When orthorhombic HfZn<sub>4</sub>N<sub>4</sub> (Cmcm) is calculated with PET-MAD, harmonic, at constant volume, on a structure that the potential relaxed and DFT didn't, the MLIP harmonic C<sub>V</sub>(298 K) is 180.0 J/(mol K).
When SrZn2Sb2 (P-3m1) is calculated with a learned potential, harmonic, at constant volume, without any electrons' part, on a structure that the potential relaxed and DFT didn't, the MLIP harmonic C<sub>V</sub>(298 K) is 121.0 J/(mol K).
We ran PET-MAD, harmonic, at constant volume, on a structure that the potential relaxed and DFT didn't on SrGaSn5 (Cmc21) and found that its MLIP harmonic C<sub>V</sub>(298 K) is 169.4 J/(mol K).
We ran PET-MAD, harmonic, at constant volume, on a structure that the potential relaxed and DFT didn't on monoclinic PtY<sub>2</sub>O<sub>5</sub> (C2/m) and found that its MLIP harmonic C<sub>V</sub>(298 K) is 155.2 J/(mol K).